Bi6WO12 [R-3] by SevenNet-0 (machine-learned potential) -> bulk modulus 71 GPa
MgNi4Al3 [P4/mmm] by r²SCAN -> bulk modulus 143 GPa
WPd6Ga [P4/mmm] by r²SCAN -> bulk modulus 200 GPa
SrFeO(BO3) [Pnma] by r2SCAN+U+rVV10 -> bulk modulus 126 GPa
CaCo4(TeO3)4Cl2 [C2/c] by r2SCAN+U+rVV10 -> bulk modulus 43 GPa
Sr2PbTiO6 [P21/c] by r²SCAN -> bulk modulus 154 GPa
MnVO4 [Cmcm] by r2SCAN+U+rVV10 -> bulk modulus 107 GPa
ThGa2 [I41/amd] by r²SCAN -> bulk modulus 103 GPa